Task: estimate the DFT (r2SCAN) result for the (100) surface of CaNb2O6 (Pbcn) (ending in O over Nb, from the bulk band edges).
Answer: E$_{vac}$ − E$_{CBM}$ 4.0 eV

Q: What does hybrid DFT (HSE06) give for CrGeS$_3$ (R$\bar{3}$, rhombohedral)?
A: The calculated monolayer bandgap E$_g$ is 2.63 eV.

Q: What does DFT (r2SCAN) give for Co$_2$Pt$_4$CuAu (P4mm, tetragonal)?
A: The nearest-neighbour Co–Pt distance is 2.61 Å, the nearest-neighbour Pt–Cu distance is 2.63 Å and the d$_{NN}$(Au–Au) is 2.73 Å.

Task: estimate the DFT (r2SCAN) result for Hf5RuZn4 (P4/mmm).
Answer: ΔE$_f$ -0.3 eV/atom

Q: What does r2SCAN + spin-orbit coupling give for HfTi$_2$V (P4/mmm, tetragonal)?
A: The orbital moment per Hf atom (M ∥ c) is -0.004 μ_B, the orbital moment per V atom (M ∥ c) is -0.026 μ_B and the V orbital magnetic moment (spin quantization axis along a) is -0.018 μ_B.

Q: What does r2SCAN+D3(BJ) give for Nb$_3$Ag$_2$ (I4/mmm, tetragonal)?
A: The volume is 17 A^3/atom.

Task: estimate the r2SCAN+U result for Ac$_2$CuO$_4$ (I4/mmm, tetragonal).
Answer: mean Cu Bader volume 8.6 Å^3, mean Ac Bader volume 20.6 Å^3 and mean O Bader volume 13.1 Å^3

Q: What does r2SCAN+rVV10 give for amorphous Zr89Hf11 oxide (remark: a learned potential made the glass)?
A: The electronic dielectric constant ε$_{el}$ is 4.69 and the ε$_s$ is 23.9.